{"formula": "Zr5Ga4Si", "sg": "Cmcm", "xc": "DFT-r2SCAN", "total magnetic moment per formula unit [μB]": 0.00}